DFT results

[r²SCAN+rVV10] GdFe(CN)6·4H2O in Cmcm: isochoric heat capacity CV at T = 50 K = 78 J/(mol K), isochoric heat capacity CV at T = 100 K = 177 J/(mol K), isochoric heat capacity CV at T = 200 K = 317 J/(mol K), isochoric heat capacity CV at T = 298 K = 390 J/(mol K), isochoric heat capacity CV at T = 600 K = 484 J/(mol K), isochoric heat capacity CV at T = 1000 K = 541 J/(mol K)
[r²SCAN+U] MgNiMn3O8 in R-3m: isochoric heat capacity CV at T = 50 K = 16 J/(mol K), isochoric heat capacity CV at T = 100 K = 60 J/(mol K), isochoric heat capacity CV at T = 200 K = 164 J/(mol K), isochoric heat capacity CV at T = 298 K = 229 J/(mol K), isochoric heat capacity CV at T = 600 K = 295 J/(mol K), isochoric heat capacity CV at T = 1000 K = 313 J/(mol K)
[r²SCAN+U] BaMn2(PO4)2 in R-3: isochoric heat capacity CV at T = 50 K = 43 J/(mol K), isochoric heat capacity CV at T = 100 K = 105 J/(mol K), isochoric heat capacity CV at T = 200 K = 182 J/(mol K), isochoric heat capacity CV at T = 298 K = 226 J/(mol K), isochoric heat capacity CV at T = 600 K = 287 J/(mol K), isochoric heat capacity CV at T = 1000 K = 309 J/(mol K)
[DFT (r2SCAN)] Ti2CdC MAX phase: isochoric heat capacity CV at T = 50 K = 17.6 J/(mol K), isochoric heat capacity CV at T = 100 K = 40.8 J/(mol K), isochoric heat capacity CV at T = 200 K = 67.6 J/(mol K), isochoric heat capacity CV at T = 298 K = 80.8 J/(mol K), isochoric heat capacity CV at T = 600 K = 94.0 J/(mol K), isochoric heat capacity CV at T = 1000 K = 97.6 J/(mol K)
[DFT (r2SCAN)] Li4RuH6 in R-3c: isochoric heat capacity CV at T = 50 K = 16 J/(mol K), isochoric heat capacity CV at T = 100 K = 52 J/(mol K), isochoric heat capacity CV at T = 200 K = 108 J/(mol K), isochoric heat capacity CV at T = 298 K = 147 J/(mol K), isochoric heat capacity CV at T = 600 K = 212 J/(mol K), isochoric heat capacity CV at T = 1000 K = 244 J/(mol K)
[r²SCAN+U] BaMg4Mn6O15 in Im-3m: isochoric heat capacity CV at T = 50 K = 52 J/(mol K), isochoric heat capacity CV at T = 100 K = 156 J/(mol K), isochoric heat capacity CV at T = 200 K = 374 J/(mol K), isochoric heat capacity CV at T = 298 K = 491 J/(mol K), isochoric heat capacity CV at T = 600 K = 603 J/(mol K), isochoric heat capacity CV at T = 1000 K = 632 J/(mol K)
[r²SCAN+rVV10] NH4AlF4 in P42/mbc: isochoric heat capacity CV at T = 50 K = 17 J/(mol K), isochoric heat capacity CV at T = 100 K = 53 J/(mol K), isochoric heat capacity CV at T = 200 K = 107 J/(mol K), isochoric heat capacity CV at T = 298 K = 137 J/(mol K), isochoric heat capacity CV at T = 600 K = 178 J/(mol K), isochoric heat capacity CV at T = 1000 K = 204 J/(mol K)
[DFT (r2SCAN)] Mg4IrPdSi2 in P-6m2: isochoric heat capacity CV at T = 50 K = 34.4 J/(mol K), isochoric heat capacity CV at T = 100 K = 96.0 J/(mol K), isochoric heat capacity CV at T = 200 K = 158.4 J/(mol K), isochoric heat capacity CV at T = 298 K = 178.4 J/(mol K), isochoric heat capacity CV at T = 600 K = 194.4 J/(mol K), isochoric heat capacity CV at T = 1000 K = 197.6 J/(mol K)
[r²SCAN+rVV10] Sr2ZnP2 in Cmc21: isochoric heat capacity CV at T = 50 K = 37.5 J/(mol K), isochoric heat capacity CV at T = 100 K = 78.5 J/(mol K), isochoric heat capacity CV at T = 200 K = 109.0 J/(mol K), isochoric heat capacity CV at T = 298 K = 117.0 J/(mol K), isochoric heat capacity CV at T = 600 K = 122.5 J/(mol K), isochoric heat capacity CV at T = 1000 K = 124.0 J/(mol K)
[r²SCAN+rVV10] SnSe2 in Fd-3m: isochoric heat capacity CV at T = 50 K = 27.3 J/(mol K), isochoric heat capacity CV at T = 100 K = 53.7 J/(mol K), isochoric heat capacity CV at T = 200 K = 68.4 J/(mol K), isochoric heat capacity CV at T = 298 K = 71.7 J/(mol K), isochoric heat capacity CV at T = 600 K = 74.1 J/(mol K), isochoric heat capacity CV at T = 1000 K = 74.7 J/(mol K) [measured: SnSe2 (P-3m1): heat capacity 76.7 J/(mol K) (298.15 K)]
[r²SCAN+rVV10] WSeS in P-6m2: isochoric heat capacity CV at T = 50 K = 12.6 J/(mol K), isochoric heat capacity CV at T = 100 K = 34.2 J/(mol K), isochoric heat capacity CV at T = 200 K = 57.9 J/(mol K), isochoric heat capacity CV at T = 298 K = 66.3 J/(mol K), isochoric heat capacity CV at T = 600 K = 72.6 J/(mol K), isochoric heat capacity CV at T = 1000 K = 74.1 J/(mol K)
[r²SCAN+rVV10] BaZnGeSe4 in Ama2: isochoric heat capacity CV at T = 50 K = 71.4 J/(mol K), isochoric heat capacity CV at T = 100 K = 123.9 J/(mol K), isochoric heat capacity CV at T = 200 K = 157.5 J/(mol K), isochoric heat capacity CV at T = 298 K = 166.6 J/(mol K), isochoric heat capacity CV at T = 600 K = 172.2 J/(mol K), isochoric heat capacity CV at T = 1000 K = 173.6 J/(mol K)
[r²SCAN+rVV10] In2SbAs in I-42d: isochoric heat capacity CV at T = 50 K = 41.6 J/(mol K), isochoric heat capacity CV at T = 100 K = 72.4 J/(mol K), isochoric heat capacity CV at T = 200 K = 91.2 J/(mol K), isochoric heat capacity CV at T = 298 K = 95.6 J/(mol K), isochoric heat capacity CV at T = 600 K = 98.8 J/(mol K), isochoric heat capacity CV at T = 1000 K = 99.6 J/(mol K)
[DFT (r2SCAN)] Hf3Si2 in P4/mbm: isochoric heat capacity CV at T = 50 K = 31.0 J/(mol K), isochoric heat capacity CV at T = 100 K = 68.0 J/(mol K), isochoric heat capacity CV at T = 200 K = 101.5 J/(mol K), isochoric heat capacity CV at T = 298 K = 113.0 J/(mol K), isochoric heat capacity CV at T = 600 K = 121.5 J/(mol K), isochoric heat capacity CV at T = 1000 K = 123.5 J/(mol K)
[DFT (r2SCAN)] Mg3Ir3Si8 in F-43m: isochoric heat capacity CV at T = 50 K = 50 J/(mol K), isochoric heat capacity CV at T = 100 K = 154 J/(mol K), isochoric heat capacity CV at T = 200 K = 266 J/(mol K), isochoric heat capacity CV at T = 298 K = 307 J/(mol K), isochoric heat capacity CV at T = 600 K = 337 J/(mol K), isochoric heat capacity CV at T = 1000 K = 344 J/(mol K)
[r²SCAN+rVV10] HgC3NH4Cl2 in P-1: isochoric heat capacity CV at T = 50 K = 54 J/(mol K), isochoric heat capacity CV at T = 100 K = 87 J/(mol K), isochoric heat capacity CV at T = 200 K = 119 J/(mol K), isochoric heat capacity CV at T = 298 K = 140 J/(mol K), isochoric heat capacity CV at T = 600 K = 190 J/(mol K), isochoric heat capacity CV at T = 1000 K = 226 J/(mol K)
[DFT (r2SCAN)] kyanite (Al2SiO5): isochoric heat capacity CV at T = 50 K = 3.2 J/(mol K), isochoric heat capacity CV at T = 100 K = 24.0 J/(mol K), isochoric heat capacity CV at T = 200 K = 80.8 J/(mol K), isochoric heat capacity CV at T = 298 K = 120.8 J/(mol K), isochoric heat capacity CV at T = 600 K = 172.0 J/(mol K), isochoric heat capacity CV at T = 1000 K = 188.8 J/(mol K) [measured: heat capacity 121.7 J/(mol K) (kyanite, single crystal, 298 K)]
[DFT (r2SCAN)] BaIn2F8 in C2/m: isochoric heat capacity CV at T = 50 K = 44 J/(mol K), isochoric heat capacity CV at T = 100 K = 119 J/(mol K), isochoric heat capacity CV at T = 200 K = 205 J/(mol K), isochoric heat capacity CV at T = 298 K = 238 J/(mol K), isochoric heat capacity CV at T = 600 K = 264 J/(mol K), isochoric heat capacity CV at T = 1000 K = 271 J/(mol K)
[DFT (r2SCAN)] BaPdV2O8 in P-3: isochoric heat capacity CV at T = 50 K = 43 J/(mol K), isochoric heat capacity CV at T = 100 K = 101 J/(mol K), isochoric heat capacity CV at T = 200 K = 176 J/(mol K), isochoric heat capacity CV at T = 298 K = 218 J/(mol K), isochoric heat capacity CV at T = 600 K = 271 J/(mol K), isochoric heat capacity CV at T = 1000 K = 288 J/(mol K)
[r²SCAN+rVV10] BSF in P21/m: isochoric heat capacity CV at T = 50 K = 9.6 J/(mol K), isochoric heat capacity CV at T = 100 K = 21.6 J/(mol K), isochoric heat capacity CV at T = 200 K = 40.8 J/(mol K), isochoric heat capacity CV at T = 298 K = 51.9 J/(mol K), isochoric heat capacity CV at T = 600 K = 66.0 J/(mol K), isochoric heat capacity CV at T = 1000 K = 71.1 J/(mol K)
[r²SCAN+rVV10] defect chalcopyrite ZnGa2Te4 in I-4: isochoric heat capacity CV at T = 50 K = 75.6 J/(mol K), isochoric heat capacity CV at T = 100 K = 128.8 J/(mol K), isochoric heat capacity CV at T = 200 K = 160.3 J/(mol K), isochoric heat capacity CV at T = 298 K = 168.0 J/(mol K), isochoric heat capacity CV at T = 600 K = 172.9 J/(mol K), isochoric heat capacity CV at T = 1000 K = 174.3 J/(mol K) [measured: ZnGa2Te4 (phase not stated): heat capacity 174.8 J/(mol K) (300 K, smoothed values)]
[r²SCAN+U] Mg2FeSbO6 in R3: isochoric heat capacity CV at T = 50 K = 12 J/(mol K), isochoric heat capacity CV at T = 100 K = 55 J/(mol K), isochoric heat capacity CV at T = 200 K = 138 J/(mol K), isochoric heat capacity CV at T = 298 K = 184 J/(mol K), isochoric heat capacity CV at T = 600 K = 229 J/(mol K), isochoric heat capacity CV at T = 1000 K = 242 J/(mol K)
[DFT (r2SCAN)] Ti2Ru3Sb2 in R3m: isochoric heat capacity CV at T = 50 K = 32.2 J/(mol K), isochoric heat capacity CV at T = 100 K = 96.6 J/(mol K), isochoric heat capacity CV at T = 200 K = 147.7 J/(mol K), isochoric heat capacity CV at T = 298 K = 161.7 J/(mol K), isochoric heat capacity CV at T = 600 K = 171.5 J/(mol K), isochoric heat capacity CV at T = 1000 K = 173.6 J/(mol K)
[r²SCAN+U] orthorhombic perovskite CaMnO3: isochoric heat capacity CV at T = 50 K = 7.0 J/(mol K), isochoric heat capacity CV at T = 100 K = 31.5 J/(mol K), isochoric heat capacity CV at T = 200 K = 73.5 J/(mol K), isochoric heat capacity CV at T = 298 K = 95.0 J/(mol K), isochoric heat capacity CV at T = 600 K = 115.5 J/(mol K), isochoric heat capacity CV at T = 1000 K = 121.5 J/(mol K)